DFT results

Mg5ZnO6 in C2/m, Mg 2p core level, reference: magnesium, in space group 194 by DFT-r2SCAN → binding energy with respect to the top of the valence band 48.08 eV, XPS binding energy shift -1.42 eV, core-level shift in the initial-state approximation -3.69 eV, relaxation contribution to the binding energy shift 2.27 eV
Mg2PN3 in Cmc21, N 1s core level by DFT-HSE06 → binding energy with respect to the top of the valence band 394.91 eV
strontium orthostannate (Sr₂SnO₄) in Cmce, orthorhombic, Sr 3d level, reference: strontium, in space group 225 by DFT-r2SCAN → binding energy with respect to the top of the valence band 131.25 eV, XPS binding energy shift -2.95 eV, core-level shift in the initial-state approximation -4.69 eV, relaxation contribution to the binding energy shift 1.73 eV
CuAu-ordered copper indium sulfide in P4̄m2, tetragonal, S 2p3/2 level by DFT-HSE06 → binding energy with respect to the top of the valence band 161.25 eV
magnesium heptaboride (MgB₇) in Imma, orthorhombic, B 1s level by DFT-HSE06 → binding energy with respect to the top of the valence band 186.72 eV
h-boron nitride, N 1s level, reference: TiN, in space group 225 by DFT-r2SCAN → binding energy with respect to the top of the valence band 396.37 eV, XPS binding energy shift -0.80 eV, core-level shift in the initial-state approximation -3.06 eV, relaxation contribution to the binding energy shift 2.26 eV
hexagonal Gd2O3 in P-3m1, O 1s core level by DFT-HSE06 → binding energy with respect to the top of the valence band 526.12 eV
Ba₂H₃Br in P3̄m1, trigonal, Br 3d level, reference: BiOBr, in space group 129 by DFT-r2SCAN → binding energy with respect to the top of the valence band 69.26 eV, XPS binding energy shift 2.96 eV, core-level shift in the initial-state approximation 2.35 eV, relaxation contribution to the binding energy shift 0.60 eV
SiO2 in Ibam, O 1s core level by DFT-HSE06 → binding energy with respect to the top of the valence band 527.97 eV
HgAg₄Ge₂S₇ in Cc, monoclinic, S 2p3/2 level by DFT-HSE06 → binding energy with respect to the top of the valence band 160.75 eV
thortveitite-type indium disilicate, O 1s level by DFT-HSE06 → binding energy with respect to the top of the valence band 527.08 eV
Ga₇InN₈ in Cm, monoclinic, N 1s level by DFT-HSE06 → binding energy with respect to the top of the valence band 394.65 eV
BeNaSb in P6₃/mmc, hexagonal, Na 1s level by DFT-HSE06 → binding energy with respect to the top of the valence band 1070.05 eV
SnZrO₃ in R3̄, rhombohedral, Sn 3d5/2 level by DFT-HSE06 → binding energy with respect to the top of the valence band 482.93 eV
chalcopyrite copper aluminium diselenide in I4̄2d, tetragonal, Se 3d level, reference: 2H-NbSe2, in space group 194 by DFT-r2SCAN → binding energy with respect to the top of the valence band 54.51 eV, XPS binding energy shift 1.41 eV, core-level shift in the initial-state approximation 0.55 eV, relaxation contribution to the binding energy shift 0.86 eV
CuPt-ordered GaInP₂, Ga 2p3/2 level by DFT-HSE06 → binding energy with respect to the top of the valence band 1113.75 eV
VMnBiO₅ in P1̄, triclinic, Bi 4f level, reference: bismuth, in space group 166 by DFT-r2SCAN → binding energy with respect to the top of the valence band 158.47 eV, XPS binding energy shift 1.47 eV, core-level shift in the initial-state approximation 0.24 eV, relaxation contribution to the binding energy shift 1.23 eV
cubic barium tin oxide, Ba 3d level, reference: barium, in space group 229 by DFT-r2SCAN → binding energy with respect to the top of the valence band 777.70 eV, XPS binding energy shift -2.80 eV, core-level shift in the initial-state approximation -4.69 eV, relaxation contribution to the binding energy shift 1.89 eV
NiAs-type barium monoxide in P6₃/mmc, hexagonal, Ba 3d5/2 level by DFT-HSE06 → binding energy with respect to the top of the valence band 773.56 eV
beta-gallium(II) sulfide, S 2p3/2 level by DFT-HSE06 → binding energy with respect to the top of the valence band 161.27 eV
Ca₂PO₃N in Pnma, orthorhombic, N 1s level, reference: TiN, in space group 225 by DFT-r2SCAN → binding energy with respect to the top of the valence band 395.01 eV, XPS binding energy shift -2.16 eV, core-level shift in the initial-state approximation -3.82 eV, relaxation contribution to the binding energy shift 1.67 eV
lead zirconium oxide (PbZrO₃) in Pbam, orthorhombic, O 1s level by DFT-HSE06 → binding energy with respect to the top of the valence band 526.75 eV
rocksaline MoMgN₂, Mo 3d5/2 level by DFT-HSE06 → binding energy with respect to the top of the valence band 228.75 eV
TiZr₃Ba₄O₁₂ in I4mm, tetragonal, O 1s level, reference: IrO2, in space group 136 by DFT-r2SCAN → binding energy with respect to the top of the valence band 527.62 eV, XPS binding energy shift -2.38 eV, core-level shift in the initial-state approximation -3.72 eV, relaxation contribution to the binding energy shift 1.34 eV